r²SCAN gives beta1-NiZn a cell volume V of 23.14 Å³, a number of atoms in the cell of 2 and a volume per atom of 11.57 Å³. GGA-PBEsol gives BaPtSb (space group P-6m2) a volume of the unit cell (Z = 1) of 87.08 Å³. r²SCAN gives Sr<sub>2</sub>ScAsO<sub>6</sub> (space group Fm-3m) a volume of the unit cell of 476.8 Å³, a number of formula units Z of 4 and a volume per atom of 11.92 Å³. r2SCAN+D3(BJ) predicts that Sr<sub>2</sub>AsPF<sub>2</sub> (space group Pm) has a unit cell volume of 117.7 Å³ and a number of atoms in the cell of 6. r²SCAN gives Lu<sub>3</sub>Ru<sub>2</sub>Al (space group P4/mmm) a cell volume (6 atoms) of 116.9 Å³. GGA-PBEsol predicts that ZrTiTa<sub>10</sub> (space group C2/m) has a unit cell volume of 428.9 Å³ and a number of formula units Z of 2. GGA-PBEsol predicts that Mg<sub>8</sub>Au<sub>3</sub>Sn<sub>2</sub> (space group Cmmm) has a volume of the unit cell (Z = 2) of 573.6 Å³. r²SCAN gives K<sub>2</sub>ReCl<sub>2</sub>F<sub>4</sub> (space group P4<sub>2</sub>/mnm) a unit cell volume of 400.0 Å³ and a number of formula units Z of 2. GGA-PBEsol gives Cd5Zn2Se2Te5 (space group R3m) a cell volume (hexagonal axes, 42 atoms) of 1289 Å³ and a volume per atom of 30.69 Å³. rev-vdW-DF2 gives CdMg<sub>3</sub>S<sub>4</sub> (space group P4mm) a unit cell volume of 209.7 Å³, a number of atoms in the cell of 8 and a volume per atom of 26.21 Å³. HSE gives CsTlCu<sub>2</sub>Br<sub>3</sub>Cl (space group P1) a conventional cell volume of 293.7 Å³ and a number of atoms in the cell of 8. r²SCAN gives LaOBr (space group P4/nmm) a conventional cell volume of 131.3 Å³ and a number of formula units Z of 2. r²SCAN gives Li<sub>2</sub>NiSi (space group F-43m) a cell volume (Z = 4) of 182.1 Å³. PET-OMat-S+D3(BJ) (machine-learned potential) predicts that Ga<sub>6</sub>P<sub>3</sub>Sb<sub>2</sub>As (space group C2) has a cell volume (Z = 2) of 559.8 Å³. rev-vdW-DF2 gives Ti<sub>2</sub>SbAsTe<sub>5</sub> (space group P3m1) a unit cell volume of 239.7 Å³ and a number of atoms in the cell of 9. r²SCAN gives Cs<sub>2</sub>TaBr<sub>3</sub>ClI<sub>2</sub> (space group Fmm2) a cell volume V of 1375 Å³ and a number of atoms in the cell of 36. GGA-PBEsol predicts that Ruddlesden–Popper Cs<sub>2</sub>CdCl<sub>4</sub> (space group I4/mmm) has a unit cell volume (Z = 2) of 459.4 Å³ and a volume per atom of 32.81 Å³. GGA-PBE gives TaVN<sub>2</sub> (space group P3m1) a volume of the unit cell (4 atoms) of 47.67 Å³. GGA-PBEsol gives NaScTe<sub>2</sub> (space group I4/mcm) a volume of the conventional unit cell (16 atoms) of 476.4 Å³. r²SCAN predicts that BaSr<sub>3</sub>Al<sub>2</sub>Nb<sub>2</sub>O<sub>12</sub> (space group I4mm) has a unit-cell volume of 490.0 Å³ and a number of atoms in the cell of 40. HISS gives SnVAsO<sub>6</sub> (space group P312) (remark: not the ground state) a unit cell volume of 90.90 Å³ and a number of formula units Z of 1. HSEsol predicts that ZnInGaS4 (space group P3m1) has a unit cell volume of 147.0 Å³ and a number of formula units Z of 1. r²SCAN gives Nb<sub>14</sub>RhPt (space group Cmmm) a volume of the conventional unit cell (32 atoms) of 559.4 Å³. GFN1-xTB (tight binding) predicts that SnSi<sub>3</sub> (space group P3m1) has a unit cell volume (4 atoms) of 96.50 Å³. SevenNet-l3i5 (machine-learned potential) gives PtNiGe (space group P6<sub>3</sub>/mmc) a unit cell volume (Z = 2) of 81.68 Å³. GFN1-xTB (tight binding) gives Ga<sub>7</sub>AlAs<sub>8</sub> (space group Pm) a unit-cell volume (16 atoms) of 380.0 Å³ and a volume per atom of 23.75 Å³. r²SCAN predicts that Ti<sub>2</sub>Nb<sub>2</sub>CN<sub>3</sub> (space group R-3m) has a volume of the conventional unit cell (hexagonal axes) of 247.0 Å³ and a number of atoms in the cell of 24. r²SCAN gives La<sub>2</sub>Cu<sub>3</sub>GaAl<sub>4</sub> (space group P-4m2) a cell volume of 190.2 Å³, a number of atoms in the cell of 10 and a volume per atom of 19.02 Å³. r²SCAN predicts that AgInSSe (space group I212121) has a unit-cell volume (16 atoms) of 419.7 Å³. bond-order (force field) gives Cd<sub>2</sub>SeTe (space group P3m1) a unit-cell volume of 122.7 Å³ and a number of formula units Z of 1. HISS gives Hg<sub>4</sub>Zn<sub>2</sub>SeTe<sub>5</sub> (space group Cm) a cell volume of 755.0 Å³ and a number of formula units Z of 2. HSE gives NbW<sub>4</sub>Mo<sub>5</sub> (space group P4/mmm) a cell volume V of 157.7 Å³, a number of formula units Z of 1 and a volume per atom of 15.77 Å³.